compound  space group  case  theory  remark  result
Pd₂SiSe₄  I4₁/amd  -  HSE  -  theoretical electronic band gap 0.0 eV
Cu₂AgF₈  P2₁/c  -  r²SCAN  -  theoretical hydrostatic deformation potential of the gap (dE_g/dlnV) 0.60 eV; theoretical direct band gap deformation potential ∂Eg,dir/∂ln V 0.63 eV; d ln M/d ln V 0.09
PuLi₂F₈  C2/m  -  HSE  -  theoretical electronic band gap 2.7 eV
zincblende boron nitride  -  oxygen-vacancy pair (ON–VN)  PBE0  O_N–v_N can rearrange into a lower defect  (2+/0) CTL above the VBM 3.41 eV
NaNpF4  I41/amd  -  r²SCAN  -  mean atomic volume 15 Å3/atom
barium titanate  C222₁  barium vacancy defect (VBa), site 8c at 0.01 0.33 0.1, in the growth that favours it most  r2SCAN with HSE06 band edges  -  defect formation energy with EF halfway between the VBM and CBM 1.42 eV
Tl2MnAuBr6  P1  -  r2SCAN+U+rVV10  -  mean atomic volume 30 Å3/atom
AuPdYSi₂  I4̄m2  -  PBEsol + SOC  -  ρa(300 K) 17 μΩ cm; electrical resistivity along the c axis at 300 K 9.1 μΩ cm
Pm-3n Nb3Te(100) on P-4m2 AlInP2(100) [zincblende (110)]  -  -  r2SCAN+rVV10 with HSE06 band edges  this method failed a lab check: a barrier's change between two metals on one substrate  Ec − EF at the interface 1.03 eV; EF − Ev at the interface 1.16 eV
Co₅HfSc₂B₂  P4/mbm  -  r²SCAN  -  ⟨q_Bader⟩(Sc) 1.58 e; ⟨q_Bader⟩(Hf) 1.32 e; ⟨q_Bader⟩(Co) -0.66 e; ⟨q_Bader⟩(B) -0.58 e
IrNi₃Ca₂Ge₄  P4̄m2  -  r²SCAN  -  bulk resistivity times mean free path along the axis where the product is largest 50.3 ×10⁻¹⁶ Ω m²
BeZn₃Se₄  P4̄3m  electrons as charge carriers  r2SCAN + SOC  -  Seebeck coefficient (1e+18 cm⁻³ doping, 300 K) -263 uV/K; Seebeck coefficient (1e+19 cm⁻³ doping, 300 K) -100 uV/K; Seebeck coefficient (1e+20 cm⁻³ doping, 300 K) -26 uV/K
Cu₂Al₂Rh  P4/m  1 + 1 superlattice  r²SCAN  -  theoretical density 7.312 g/cm3; mean NN distance 2.551 Å; a-axis lattice constant 6.171 Å; unit-cell parameter c 3.387 Å; average distance d_avg from Cu to the 12 nearest atoms 2.640 Å; average distance d_avg from Al to the 12 nearest atoms 2.647 Å
MgFeSe₂O₈  I4̄m2  -  r2SCAN+U  -  average vibrational frequency of the magnesium atoms 212 1/cm; average vibrational frequency of the iron atoms 169 1/cm; average vibrational frequency of the selenium atoms 341 1/cm; average vibrational frequency of the oxygen atoms 446 1/cm
Pd6Au5As  P4mm  -  r²SCAN  -  theoretical density 14.66 g/cm3; energy relative to competing phases 71 meV per atom; crystal binding energy relative to isolated atoms 3.84 eV atom⁻¹; N(EF) 0.46 per eV per atom
C16H23N3O6  P1  -  r2SCAN+rVV10  -  E_hull 189 meV per atom; crystal binding energy relative to isolated atoms 4.66 eV atom⁻¹; theoretical density 1.46 g/cm3
Pt₃SeS₃Te₂  P3m1  P3m1 order with 17% unlike pairs  vdW-DF-C09  doubtful: it includes the strain energy of another functional's geometry  enthalpy of formation -0.4 eV atom⁻¹
tetragonal lead titanate  -  silicon substituting for oxygen (SiO) (1-fold site), 1 in 18  HSE  -  theoretical maximum gap around the Fermi energy 0.912 eV; theoretical gap between the highest occupied and lowest unoccupied levels 0.912 eV; net spin magnetisation per cell 2 Bohr magnetons; max. atomic spin moment ms 0.556 Bohr magnetons
Tl₆SeI₂Br₂  C2/m  -  r2SCAN+rVV10  -  theoretical Eg^dir (with SOC) 1.64 eV
Al₂CaSr₅O₈F₂  Fmm2  chromium substituting for aluminum (CrAl)  DD-RSH-CAM  -  (0/1-) CTL above the VBM 5.29 eV; (0/1-) CTL below the CBM 2.52 eV; (1-/2-) CTL above the VBM 6.71 eV; (1-/2-) CTL below the CBM 1.10 eV; (2-/3-) CTL above the VBM 7.59 eV; (2-/3-) CTL below the CBM 0.22 eV
CrCa₂SbO₆  P2₁/m  -  r2SCAN+U  without LO-TO splitting  highest phonon wavenumber at q = 0 (without LO–TO splitting) 765 1/cm
Pt₃Rh₂Y  Cmmm  -  r²SCAN  -  shear modulus μ 86.9 GPa; Young's modulus 228 GPa; Poisson's ratio 0.31; theoretical density 14 g/cm3; bulk modulus B 204 GPa; universal anisotropy index A^U 0.23
GdLi₄SbO₆  C2  -  r²SCAN  -  n-type DOS effective mass 0.33 mₑ; effective density of states in the conduction band at 300 K 4.7e+18 cm^-3; ΔE to next CB (same spin) 2.71 eV; opposite-spin CB edge relative to the overall CB minimum 0.11 eV; effective mass of a hole (m*h) 4.0 mₑ; effective hole mass for density of states calculations 2.9 mₑ
RuPS  P21/c  Br on S's site, in the growth that favours it most  r2SCAN with HSE06 band edges  -  E_f(q = +1, EF = E_VBM) 1.65 eV; E_f(q = 0, EF = E_VBM) 2.49 eV; E_f(q = -1, EF = E_VBM) 3.60 eV
weberite-type TaY₃O₇  C222₁  neutral oxygen vacancy defect (VO), site 4b at 0 0.43 0.25, O-rich  r²SCAN  -  unrelaxed formation energy E_f 6.63 eV; net moment change 0.0 Bohr magnetons
BaSr3Ag4Bi4  C2/m  (31-1) surface  r2SCAN+rVV10  -  surface energy γ 0.7 J/m²
BaH₂Cl₄  Fddd  -  r2SCAN+rVV10  -  mean atomic volume 25 Å3/atom
arsenic monoselenide  Pmma  -  r2SCAN+rVV10  -  density of electronic states at εF 0.10 per eV per atom
C₁₃H₁₀N₄O₅  C2  -  HISS  -  theoretical lowest direct band-gap energy E_dir 3.327 eV
magnesium hexafluorotitanate  Fm3̄m  -  r²SCAN  has imaginary modes  electronic part of the relative permittivity (εel) 2.14; refractive index n 1.46; double refraction 0.000; below-bandgap Fresnel reflectance 0.035; αel 7.46 Å³ per formula unit; highest polar LO phonon frequency 738 1/cm
LiK₂BP₂O₈  P2₁/c  -  r²SCAN  -  elastic constant C46 -9.5 GPa
calcium orthostannate  Imma  tin vacancy defect (VSn), in the growth that favours it most  r2SCAN with HSE06 band edges  further charges may be stable  E_f(q = +2, EF = E_VBM) 4.32 eV; E_f(q = +1, EF = E_VBM) 5.20 eV; E_f(q = 0, EF = E_VBM) 6.18 eV; E_f(q = -1, EF = E_VBM) 7.83 eV; E_f(q = -2, EF = E_VBM) 9.60 eV; E_f(q = -3, EF = E_VBM) 11.78 eV